DFT results

Q: What does r²SCAN with HSE06 band edges give for the H interstitial in YPS (Pnma)?
A: The charge-state transition level (+1/0) referenced to the VBM is 0.89 eV and the charge-state transition level (+1/0) under the CBM is 0.02 eV.

Q: What does HSE06 give for Cu vacancy in CuAuSe4 (P21/m)?
A: The charge-state transition level (0/-1) referenced to the VBM is 0.03 eV and the charge-state transition level (0/-1) under the CBM is 0.46 eV.

Q: What does r²SCAN with HSE06 band edges give for Cl incorporated on the S sublattice in CaB$_{4}$S$_{7}$ (Pmn2$_{1}$) (site 4b, x/a = 0.12, y/b = 0.33, z/c = 0.47)?
A: The charge-state transition level (+1/0) referenced to the VBM is 2.69 eV, the charge-state transition level (+1/0) under the CBM is 1.09 eV, the charge-state transition level (0/-1) referenced to the VBM is 3.00 eV and the charge-state transition level (0/-1) under the CBM is 0.78 eV.

Task: estimate the HSE06 result for Na incorporated on the Cd sublattice paired with a Te vacancy defect in zinc-blende CdTe.
Answer: charge-state transition level (+1/-1) referenced to the VBM 1.28 eV and charge-state transition level (+1/-1) under the CBM 0.24 eV

Task: estimate the HSE06 result for P incorporated on the Si sublattice paired with P incorporated on the Si sublattice in sinoite (Si$_{2}$N$_{2}$O) (remark: some electrons of P_Si–P_Si(-4) may be the host's own; P_Si–P_Si(-4) may not be converged).
Answer: charge-state transition level (-2/-4) referenced to the VBM 6.29 eV and charge-state transition level (-2/-4) under the CBM 0.31 eV

Q: What does DD-RSH-CAM give for Sb incorporated on the Te sublattice in Mg$_{3}$TeO$_{6}$ (R$\bar{3}$) (on the 3a site, fractional coordinates 0, 0, 0) (remark: further charges may be stable)?
A: The charge-state transition level (0/-1) referenced to the VBM is 2.17 eV and the charge-state transition level (0/-1) under the CBM is 5.06 eV.

Task: estimate the r²SCAN+rVV10 with HSE06 band edges result for Br incorporated on the S sublattice in Bi$_{2}$AsS$_{2}$ (C2/m) (site multiplicity 4, Wyckoff letter i, coordinates 0.47, 0, 0.76).
Answer: charge-state transition level (+1/0) referenced to the VBM 0.67 eV and charge-state transition level (+1/0) under the CBM 0.00 eV

Q: What does HSE06 give for a Mg-on-vanadium antisite in α-Mg$_{2}$V$_{2}$O$_{7}$ (P2$_{1}$/c) (4e (0.36, 0.74, 0.03)) (remark: further charges may be stable)?
A: The charge-state transition level (-1/-2) referenced to the VBM is 3.30 eV, the charge-state transition level (-1/-2) under the CBM is 1.48 eV, the charge-state transition level (-2/-3) referenced to the VBM is 3.61 eV and the charge-state transition level (-2/-3) under the CBM is 1.18 eV.

Task: estimate the r²SCAN with HSE06 band edges result for a Mo-on-La antisite in La$_{3}$Mo$_{4}$O$_{16}$F (P$\bar{1}$) (site multiplicity 2, Wyckoff letter i, coordinates 0.28, 0.66, 0.11).
Answer: charge-state transition level (0/-1) referenced to the VBM 4.37 eV, charge-state transition level (0/-1) under the CBM 0.72 eV, charge-state transition level (-1/-2) referenced to the VBM 4.59 eV, charge-state transition level (-1/-2) under the CBM 0.50 eV, charge-state transition level (-2/-3) referenced to the VBM 4.70 eV and charge-state transition level (-2/-3) under the CBM 0.39 eV

Q: What does DD-RSH-CAM give for F incorporated on the Te sublattice in zinc-blende MgTe (remark: further charges may be stable)?
A: The charge-state transition level (+1/-1) referenced to the VBM is 2.86 eV and the charge-state transition level (+1/-1) under the CBM is 1.18 eV.

Task: estimate the r²SCAN result for C incorporated on the O site in amorphous strontium-titanium-oxygen (20 at.% Sr, 20 at.% Ti and 60 at.% O) (site average) (remark: the same calculation in HSE06 failed its lab check; a learned potential made the glass).
Answer: charge-state transition level (+1/-2) referenced to the VBM 2.61 eV

Q: What does DD-RSH-CAM give for an O vacancy defect in MgAl$_{2}$O$_{4}$ spinel (remark: further charges may be stable)?
A: The charge-state transition level (+2/+1) referenced to the VBM is 5.01 eV, the charge-state transition level (+2/+1) under the CBM is 4.29 eV, the charge-state transition level (+1/0) referenced to the VBM is 5.66 eV and the charge-state transition level (+1/0) under the CBM is 3.64 eV.

Q: What does HSE06 give for a S vacancy defect in HgCd$_{2}$S$_{3}$ (Cc) (on the 4a site, fractional coordinates 0.37, 0.42, 0.12) (remark: further charges may be stable)?
A: The charge-state transition level (+2/0) referenced to the VBM is 1.11 eV and the charge-state transition level (+2/0) under the CBM is 0.41 eV.

Task: estimate the HSE06 result for C on Ge's site in NbRhGe (F-43m) (remark: further charges may be stable).
Answer: charge-state transition level (+2/0) referenced to the VBM 0.13 eV and charge-state transition level (+2/0) under the CBM 1.21 eV

Q: What does HSE06 give for a native O interstitial in kyanite-type Al$_{2}$GeO$_{5}$ (P$\bar{1}$)?
A: The charge-state transition level (+2/+1) referenced to the VBM is 0.36 eV, the charge-state transition level (+2/+1) under the CBM is 5.68 eV, the charge-state transition level (+1/0) referenced to the VBM is 1.30 eV, the charge-state transition level (+1/0) under the CBM is 4.73 eV, the charge-state transition level (0/-2) referenced to the VBM is 3.71 eV and the charge-state transition level (0/-2) under the CBM is 2.32 eV.

Q: What does r²SCAN give for Ba incorporated on the Hf sublattice paired with Sn incorporated on the Hf sublattice in monoclinic HfO$_{2}$ (P2$_{1}$/c)?
A: The charge-state transition level (-1/-2) referenced to the VBM is 1.09 eV.

Q: What does DD-RSH-CAM give for interstitial H in RhSbS3 (Pnma)?
A: The charge-state transition level (+1/0) referenced to the VBM is 1.16 eV and the charge-state transition level (+1/0) under the CBM is 0.01 eV.

Task: estimate the r²SCAN with HSE06 band edges result for Se on Zn's site in Zn2SeS (R3m) (site 3a at 0 0 0) (remark: further charges may be stable).
Answer: charge-state transition level (+2/+1) referenced to the VBM 0.29 eV, charge-state transition level (+2/+1) under the CBM 2.32 eV, charge-state transition level (+1/0) referenced to the VBM 0.67 eV, charge-state transition level (+1/0) under the CBM 1.95 eV, charge-state transition level (0/-2) referenced to the VBM 1.83 eV and charge-state transition level (0/-2) under the CBM 0.78 eV

Q: What does HSE06 give for Ti incorporated on the Si sublattice paired with a N vacancy defect in β-Si$_{3}$N$_{4}$?
A: The charge-state transition level (-1/-2) referenced to the VBM is 3.94 eV, the charge-state transition level (-1/-2) under the CBM is 1.84 eV, the charge-state transition level (-2/-3) referenced to the VBM is 5.56 eV and the charge-state transition level (-2/-3) under the CBM is 0.21 eV.

Q: What does r²SCAN with HSE06 band edges give for N incorporated on the S sublattice in CdGa$_{4}$As$_{4}$S (R3m)?
A: The charge-state transition level (0/-1) referenced to the VBM is 0.04 eV and the charge-state transition level (0/-1) under the CBM is 1.20 eV.

Q: What does r²SCAN with HSE06 band edges give for F incorporated on the S sublattice in Cu$_{2}$CdSiSe$_{3}$S (Cm)?
A: The charge-state transition level (+1/-1) referenced to the VBM is 1.52 eV and the charge-state transition level (+1/-1) under the CBM is 0.15 eV.

Q: What does r²SCAN give for Mo incorporated on the Hf site in amorphous hafnium-silicon-oxygen (16.7 at.% Hf, 16.7 at.% Si and 66.7 at.% O) (site average) (remark: the same calculation in HSE06 failed its lab check; a learned potential made the glass)?
A: The charge-state transition level (+2/+1) referenced to the VBM is 1.38 eV, the charge-state transition level (+1/0) referenced to the VBM is 2.20 eV and the charge-state transition level (0/-1) referenced to the VBM is 3.04 eV.

Task: estimate the r²SCAN+rVV10 with HSE06 band edges result for Sr on Ag's site in chalcopyrite AgInSe2 (I-42d) (remark: further charges may be stable).
Answer: charge-state transition level (+1/0) referenced to the VBM 0.92 eV and charge-state transition level (+1/0) under the CBM 0.01 eV

Q: What does PBE0 give for Hf incorporated on the La sublattice paired with Hf incorporated on the La sublattice in hexagonal La$_{2}$O$_{3}$ (P$\bar{3}$m1)?
A: The charge-state transition level (+2/0) referenced to the VBM is 5.01 eV.

Task: estimate the HSE06 result for F incorporated on the O sublattice in LaZnPO (P4/nmm) (remark: further charges may be stable).
Answer: charge-state transition level (+1/0) referenced to the VBM 1.43 eV and charge-state transition level (+1/0) under the CBM 0.00 eV

Task: estimate the r²SCAN with HSE06 band edges result for Hf incorporated on the Sc sublattice in Sc$_{2}$Se$_{3}$ (C2/m) (4g (0, 0.33, 0)).
Answer: charge-state transition level (+1/0) referenced to the VBM 1.39 eV and charge-state transition level (+1/0) under the CBM 0.01 eV

Q: What does r²SCAN with HSE06 band edges give for N on O's site in Ba2LaNbO6 (C2/m) (site 8j at 0.04 0.27 0.32) (remark: further charges may be stable)?
A: The charge-state transition level (+3/+2) referenced to the VBM is 1.55 eV, the charge-state transition level (+3/+2) under the CBM is 3.03 eV, the charge-state transition level (+2/+1) referenced to the VBM is 1.78 eV, the charge-state transition level (+2/+1) under the CBM is 2.80 eV, the charge-state transition level (+1/-1) referenced to the VBM is 2.02 eV and the charge-state transition level (+1/-1) under the CBM is 2.56 eV.